According to r2SCAN meta-GGA, La2Rh4GaSb3 [P-4m2] has a second-order elastic constant C<sub>11</sub> of 179 GPa, a second-order elastic constant C<sub>12</sub> of 73.3 GPa, a second-order elastic constant C<sub>13</sub> of 112 GPa, a second-order elastic constant C<sub>33</sub> of 182 GPa, a second-order elastic constant C<sub>44</sub> of 48.1 GPa and a second-order elastic constant C<sub>66</sub> of 20.2 GPa.

At the r2SCAN meta-GGA level, orthorhombic Br1 F3 Pd1 Tl2 [No. 38] (remark: doubtful) shows a directionally averaged hole effective mass (harmonic mean) of 2.350 m0.

According to DFT-LDA, monoclinic Ag4 Br2 Cl3 I3 [No. 8] (remark: doubtful: it includes the strain energy of another functional's geometry) has a formation enthalpy of -0.48 eV/atom.

At the r2SCAN+DMFT at 600 K, paramagnetic, with an assumed rate for phonons level, trigonal Ga2 Ge1 La3 O27 Sr6 V6 [No. 162] (double counting: following, bands: r2scan, kelvin: 600) shows an electrical resistivity at 600 K from dynamical mean-field theory of 418 μΩ·cm.

According to r2SCAN meta-GGA, orthorhombic Cu1 Ga1 Mg1 Ru1 [No. 47] has a width of the energy range where the principal components of Re ε differ in sign of 0.00 eV and a mean imaginary part of the interband dielectric function from 800 to 2500 nm of 25.

At the r2SCAN meta-GGA level, monoclinic S1 Se2 Y4 Zn1 [No. 10] shows a per-atom electron population of the occupied S(3p) states of 4.7 and an occupied S 3p band centre relative to E<sub>F</sub> of -5.05 eV.

At the HSE06 hybrid DFT level, conduction-band electrons in rhombohedral Er1 S2 Tl1 [No. 166] shows an absolute Seebeck coefficient S(T = 300 K) at doping level N = 1e+18 cm⁻³ of -574 μV K⁻¹, an absolute Seebeck coefficient S(T = 300 K) at doping level N = 1e+19 cm⁻³ of -376 μV K⁻¹, an absolute Seebeck coefficient S(T = 300 K) at doping level N = 1e+20 cm⁻³ of -187 μV K⁻¹ and an absolute Seebeck coefficient S(T = 300 K) at doping level N = 1e+21 cm⁻³ of -51 μV K⁻¹.

At the r2SCAN meta-GGA level, CrRh2Te4 [C2/m] shows an average on-site IFC (Cr) of 86 N/m, an average on-site IFC (Rh) of 152 N/m and an average on-site IFC (Te) of 123 N/m.